Compound  Symmetry  System  Theory  Remark  Magnetic moment [μB per atom]
SrFeAlSe4  P4/nbm, no. 125  at 2 GPa  DFT-HSE06  -  0.71
Sc3Ir2In3  P-62m  -  DFT-r2SCAN  -  0.00
dhcp La  P63/mmc, no. 194  -  DFT-PBEsol  -  0.00
CoIn2Sn  Cmcm, no. 63  -  DFT-r2SCAN  -  0.14
Mn3GeBr8  R-3m  -  r²SCAN+U+rVV10  -  0.00
Sr2CoReO6(010)  P21/c, no. 14  8.3 Å film  r²SCAN+rVV10  not the ground state; doubtful  0.27
Ag2GeS3  Cmc21  -  r²SCAN+rVV10  -  0.00
In2HfS3  P21/m, no. 11  -  rev-vdW-DF2  -  0.00
CsYCuTe3  Cmcm, no. 63  -  optB86b-vdW  -  0.00
MgRh3O6  P2/m  -  DFT-r2SCAN  -  0.04
EuPd3(111)  Pm-3m, no. 221  7.1 Å film  HSEsol  -  1.71
ZrTiMn2Co2  Imm2, no. 44  1 + 1 superlattice  mBEEF  doubtful  0.67
ZnFeOCl3  P21/c, no. 14  -  r²SCAN+U+rVV10  -  0.00
TiMnRh2  P4/mmm, no. 123  -  DFT-r2SCAN  -  0.00
Ti2RhAuAl2  P-6m2, no. 187  -  DFT-r2SCAN  -  0.00
W2FePt9  P4/mmm  -  DFT-HSE06  -  0.16
NpPd2Si2  I4/mmm, no. 139  -  HISS  not the ground state  0.87
ZrGe2O6  P-31m, no. 162  -  DFT-r2SCAN  -  0.00
Ge9O17  P21, no. 4  -  DFT-r2SCAN  -  0.00
Gd3Mg3HgIn2  P-62m, no. 189  -  DFT-r2SCAN  -  0.00
Rb3MnBr7  P4/mbm, no. 127  -  r²SCAN+U+rVV10  -  0.27
Ti3O5  C2/m, no. 12  -  r²SCAN+U  -  0.00
Sc4HfN4  C2/m, no. 12  -  DFT-r2SCAN  -  0.00
Sc4Co2NiIr  R-3m, no. 166  -  DFT-r2SCAN  -  0.18
HfTiFeIr  F-43m, no. 216  -  DFT-r2SCAN  -  0.25
Ti6CuSb2  P-62m, no. 189  -  DFT-r2SCAN  -  0.00
Zr2VSe6  R-3, no. 148  -  BEEF-vdW  -  0.13
AuVSe3  C2/m, no. 12  -  r²SCAN+rVV10  the magnetic order is undecided  0.22
Ba12MgAg6  Im-3, no. 204  -  DFT-r2SCAN  -  0.11
MnCrVSe4  Cm, no. 8  -  DFT-r2SCAN  -  1.43
Mn2InAl  P4/mmm, no. 123  on the lattice of Mn2InGa  DFT-HSE06  -  2.05
VRh2Ni  P4/mmm  on the lattice of TiRh2Ni  GAM  -  0.00